At the PET-OMAD-S (machine-learned potential) level, IrSn2 [Fm-3m] shows a shear modulus (Hill average) of 34.76 GPa, a Young's modulus (Hill average) of 95.08 GPa, an elastic constant C11 of 173.7 GPa, an elastic constant C12 of 92.58 GPa, an elastic constant C44 of 31.35 GPa and a Poisson's ratio (Hill average) of 0.367.

At the r2SCAN+U level, tetragonal CrV2O6 [P42/mnm] shows a net moment of 0.44 μB per atom.

According to r²SCAN, MnO [I-4m2] has a largest atomic moment of 3.86 μB, a magnetisation of 0.00 T and a lead of parallel spins over the best other order of -277 meV per magnetic atom. When MnO (Fm-3m) is measured, the ordered moment is 5 μB (for Mn, neutron diffraction).

According to GGA-PBEsol, rhombohedral HfSiC2 [R3m] has a volume of 13.0 Å³ per atom.

According to r2SCAN+rVV10, LiCuNb2O6 [R3] has a net moment of 0.00 μB per atom.

According to PBEsol on HSE06 bands + spin-orbit coupling, rhombohedral AlBAs2 [R3m] has a hole mobility at 300 K (in the basal plane) of 852.0 cm²/(V s), a hole mobility at 300 K (along c) of 193.2 cm²/(V s), a hole mobility at 300 K (in the strained plane, on average) of 852.0 cm²/(V s) and a hole mobility at 300 K (normal to the strained plane) of 193.2 cm²/(V s).

According to r²SCAN, trigonal RbPaF6 [P-31c] has a density of 4.10 g/cm³, an energy above competing phases of 33 meV/atom and a cohesive energy of 5.38 eV/atom.

According to r²SCAN, orthorhombic LiYSn [Pnma] has a shear modulus of 45 GPa and a Young's modulus of 107 GPa.